Simulation summary

Zn(0001) on ZrO2(001) (tetragonal zirconia structure) | r2SCAN+rVV10 | separation between the metal and substrate slabs 2.57 Å
TiAl(101) on LaOBr(001) (matlockite structure) | r2SCAN+rVV10 | separation between the metal and substrate slabs 2.58 Å
Pd(001) on top of Nb-terminated Nb2AlC(0001) | r2SCAN+rVV10 | separation between the metal and substrate slabs 2.13 Å
Al(001) on top of CaCO3(10−14) | r2SCAN+rVV10 | separation between the metal and substrate slabs 1.70 Å
Cu3Au(111) on Ti-ended CaTiO3(010) (orthorhombic perovskite structure) | r2SCAN+rVV10 | separation between the metal and substrate slabs 2.09 Å
Sr(111) on top of Ta2O5(100) | r2SCAN+rVV10 | separation between the metal and substrate slabs 1.60 Å
Fe(110) on top of AlF3(11−20) | r2SCAN+rVV10 | separation between the metal and substrate slabs 2.11 Å
V(110) on top of MoC(10−11) | r2SCAN+rVV10 | separation between the metal and substrate slabs 1.75 Å
Pt(001) on top of TeO2(100) | r2SCAN+rVV10 | separation between the metal and substrate slabs 1.95 Å
Au(001) on CaZrO3(001) (orthorhombic perovskite structure) | r2SCAN+rVV10 | separation between the metal and substrate slabs 2.23 Å
monolayer SnO on TaN(100) | r2SCAN+rVV10 (remark: the sheet didn't stay whole) | sheet-to-surface distance 2.732 Å | contact work function 3.099 eV | vacuum level shift on adding the 2D layer 0.801 eV
Ru(0001) on top of ZnTiO3(0001) | r2SCAN+rVV10 | separation between the metal and substrate slabs 1.98 Å
Ir(001) on top of brookite-type TiO2(110) | r2SCAN+rVV10 | separation between the metal and substrate slabs 1.92 Å
CuAu(101) on Zr-ended CaZrO3(010) (orthorhombic perovskite structure) | r2SCAN+rVV10 | separation between the metal and substrate slabs 2.10 Å
Hf(0001) on HfO2(110) (polar orthorhombic hafnia structure) | r2SCAN+rVV10 | separation between the metal and substrate slabs 1.17 Å
Ta(110) on top of BaO(001) | r2SCAN+rVV10 | separation between the metal and substrate slabs 2.28 Å
TaN(100) contact to ML MoTe2 | r2SCAN+rVV10 | sheet-to-surface distance 2.88 Å | contact work function 3.08 eV | vacuum level shift on adding the 2D layer 1.06 eV
Pd(001) on top of NaF(001) | r2SCAN+rVV10 | separation between the metal and substrate slabs 2.65 Å
Pt(001) on BaO-ended BaZrO3(001) (cubic perovskite structure) | r2SCAN+rVV10 | separation between the metal and substrate slabs 2.45 Å
Cu(001) on NbN(110) (rock salt structure) | r2SCAN+rVV10 | separation between the metal and substrate slabs 1.98 Å
CoAl(110) on Al2O3(100) (β-gallia structure) | r2SCAN+rVV10 | separation between the metal and substrate slabs 2.40 Å
CoAl(110) on top of MgO(001) | r2SCAN+rVV10 | separation between the metal and substrate slabs 2.62 Å
Ni(001) on NaTaO3(001) (orthorhombic perovskite structure) | r2SCAN+rVV10 | separation between the metal and substrate slabs 1.46 Å
Zr(0001) on top of BaO-terminated BaZrO3(001) | r2SCAN+rVV10 | separation between the metal and substrate slabs 2.55 Å
Rh(001) on top of BaO-terminated BaSnO3(001) | r2SCAN+rVV10 | separation between the metal and substrate slabs 2.36 Å
Pt(111) on TiO2(101) (rutile structure) | r2SCAN+rVV10 | separation between the metal and substrate slabs 1.97 Å
Al3Sc(111) on WO3(010) (monoclinic tungsten trioxide structure) | r2SCAN+rVV10 | separation between the metal and substrate slabs 0.91 Å
Sn(100) on top of Sr-terminated SrHfO3(010) | r2SCAN+rVV10 | separation between the metal and substrate slabs 2.76 Å
Pt(111) on top of CoSi(001) | r2SCAN+rVV10 | separation between the metal and substrate slabs 1.90 Å
Ni(001) on top of ThO2(111) | r2SCAN+rVV10 | separation between the metal and substrate slabs 1.76 Å
Tl(0001) on top of Ta2O5(111) | r2SCAN+rVV10 | separation between the metal and substrate slabs 2.19 Å
NiAl(110) on top of Ca-terminated CaZrO3(010) | r2SCAN+rVV10 | separation between the metal and substrate slabs 2.47 Å